First-principles data

## orthorhombic CaIr2B2 (Fddd)
HSE06 with spin–orbit coupling results
undoped conductivity over relaxation time (c, 300 K): 69 ×10¹⁸ per Ω m s
undoped conductivity over relaxation time (c, 600 K): 72 ×10¹⁸ per Ω m s
undoped conductivity over relaxation time (c, 900 K): 76 ×10¹⁸ per Ω m s

## monoclinic ZnInGeAs3 (Cm)
HSE06 with spin–orbit coupling results
undoped conductivity over relaxation time (third, 300 K): 0.0028 ×10¹⁸ per Ω m s
undoped conductivity over relaxation time (third, 600 K): 0.087 ×10¹⁸ per Ω m s
undoped conductivity over relaxation time (third, 900 K): 0.35 ×10¹⁸ per Ω m s

## orthorhombic CaRhIn4 (Pmma)
r²SCAN with spin–orbit coupling results
remark: The undoped crystal's own electrons and holes change the coefficient by 10 μV/K or more up to 10²¹ per cm³ at 300 K, up to 10²¹ at 600 K and up to 10²¹ at 900 K, and the second set's often at heavier doping and lower temperature too. Those values, of which some even have their sign reversed, hang on the overlap, and on giving electrons and holes the same relaxation time. HSE06 gives these bands no gap
undoped conductivity over relaxation time (300 K): 260 ×10¹⁸ per Ω m s
undoped conductivity over relaxation time (600 K): 260 ×10¹⁸ per Ω m s
undoped conductivity over relaxation time (900 K): 250 ×10¹⁸ per Ω m s

## monoclinic BaSrPdO3 (C2/m)
r²SCAN with spin–orbit coupling results
remark: The undoped crystal's own electrons and holes change the coefficient by 10 μV/K or more up to 10¹⁹ per cm³ at 600 K and up to 10²⁰ at 900 K, and the second set's often at heavier doping and lower temperature too. Those values, of which some even have their sign reversed, hang on the gap, and on giving electrons and holes the same relaxation time. r2SCAN usually makes a gap too narrow. HSE06 gives these bands a gap of 2.01 eV
undoped conductivity over relaxation time (300 K): 0.00019 ×10¹⁸ per Ω m s
undoped conductivity over relaxation time (600 K): 0.11 ×10¹⁸ per Ω m s
undoped conductivity over relaxation time (900 K): 1.1 ×10¹⁸ per Ω m s

## triclinic Ba8Bi4O17 (P1)
r²SCAN with spin–orbit coupling results
remark: The undoped crystal's own electrons and holes change the coefficient by 10 μV/K or more up to 10¹⁸ per cm³ at 900 K, and the second set's often at heavier doping and lower temperature too. Those values hang on the gap, and on giving electrons and holes the same relaxation time. r2SCAN usually makes a gap too narrow. HSE06 gives these bands a gap of 1.60 eV
undoped conductivity over relaxation time (600 K): 0.00013 ×10¹⁸ per Ω m s
undoped conductivity over relaxation time (900 K): 0.0072 ×10¹⁸ per Ω m s

## monoclinic SrBiO3 (C2/c)
HSE06 with spin–orbit coupling results
undoped conductivity over relaxation time (best conducting, 900 K): 0.0063 ×10¹⁸ per Ω m s
undoped conductivity over relaxation time (second, 900 K): 0.0048 ×10¹⁸ per Ω m s
undoped conductivity over relaxation time (third, 900 K): 0.0045 ×10¹⁸ per Ω m s

## orthorhombic RuBr3 (Pmmn)
r²SCAN with spin–orbit coupling results
remark: The undoped crystal's own electrons and holes change the coefficient by 10 μV/K or more up to 10²⁰ per cm³ at 300 K, up to 10²¹ at 600 K and up to 10²¹ at 900 K, and the second set's often at heavier doping and lower temperature too. Those values, of which some even have their sign reversed, hang on the gap, and on giving electrons and holes the same relaxation time. r2SCAN usually makes a gap too narrow. HSE06 gives these bands a gap of 1.11 eV; The holes are so heavy that they may hop rather than move in bands, which the calculation assumes
undoped conductivity over relaxation time (a, 300 K): 0.84 ×10¹⁸ per Ω m s
undoped conductivity over relaxation time (a, 600 K): 7.9 ×10¹⁸ per Ω m s
undoped conductivity over relaxation time (a, 900 K): 18 ×10¹⁸ per Ω m s

## monoclinic Ca2Ir2Si (C2/c)
r²SCAN with spin–orbit coupling results
remark: The undoped crystal's own electrons and holes change the coefficient by 10 μV/K or more up to 10²¹ per cm³ at 300 K, up to 10²¹ at 600 K and up to 10²¹ at 900 K, and the second set's often at heavier doping and lower temperature too. Those values, of which some even have their sign reversed, hang on the overlap, and on giving electrons and holes the same relaxation time. HSE06 gives these bands no gap
undoped conductivity over relaxation time (third, 300 K): 38 ×10¹⁸ per Ω m s
undoped conductivity over relaxation time (third, 600 K): 37 ×10¹⁸ per Ω m s
undoped conductivity over relaxation time (third, 900 K): 37 ×10¹⁸ per Ω m s

## monoclinic Co2PdNb4Se12 (C2/m)
r²SCAN with spin–orbit coupling results
remark: The undoped crystal's own electrons and holes change the coefficient by 10 μV/K or more up to 10²⁰ per cm³ at 300 K, up to 10²¹ at 600 K and up to 10²¹ at 900 K, and the second set's often at heavier doping and lower temperature too. Those values, of which some even have their sign reversed, hang on the overlap, and on giving electrons and holes the same relaxation time. r2SCAN can close a real gap
undoped conductivity over relaxation time (600 K): 21 ×10¹⁸ per Ω m s
undoped conductivity over relaxation time (900 K): 23 ×10¹⁸ per Ω m s

## orthorhombic ordered Ba0.5Sr1.5Ge (Pmc2_1)
HSE06 with spin–orbit coupling results
undoped conductivity over relaxation time (300 K): 3.9e-05 ×10¹⁸ per Ω m s
undoped conductivity over relaxation time (600 K): 0.020 ×10¹⁸ per Ω m s
undoped conductivity over relaxation time (900 K): 0.21 ×10¹⁸ per Ω m s

## triclinic Sr4Sn4O11 (P1)
r²SCAN with spin–orbit coupling results
undoped conductivity over relaxation time (best conducting, 900 K): 0.0016 ×10¹⁸ per Ω m s
undoped conductivity over relaxation time (second, 900 K): 0.0013 ×10¹⁸ per Ω m s
undoped conductivity over relaxation time (third, 900 K): 0.00012 ×10¹⁸ per Ω m s

## orthorhombic HfS3 (Cmcm)
HSE06 with spin–orbit coupling results
undoped conductivity over relaxation time (900 K): 0.00011 ×10¹⁸ per Ω m s